r2SCAN predicts that chalcopyrite CdSiAs2 (T = 300 K) has a cubic anharmonic force as a percentage of the harmonic force at classical thermal displacements of 18, a 4ph percentage of the scattering rate of heat-carrying modes of 14 and a tunnelling contribution as a percentage of thermal conductivity of 2. r²SCAN+rVV10 predicts that CuZnO3H3Cl (P2_1/m) (T = 300 K) has a cubic anharmonic force as a percentage of the harmonic force at classical thermal displacements of 19. r2SCAN predicts that pyrite-type RuS2 (Pa-3) (T = 300 K) has a cubic anharmonic force as a percentage of the harmonic force at classical thermal displacements of 9, a 4ph percentage of the scattering rate of heat-carrying modes of 2 and a tunnelling contribution as a percentage of thermal conductivity of 1. r2SCAN gives α-V2Cu3O8 (P-1) (T = 300 K) a cubic anharmonic force as a percentage of the harmonic force at classical thermal displacements of 17, a 4ph percentage of the scattering rate of heat-carrying modes of 20 and a tunnelling contribution as a percentage of thermal conductivity of 9.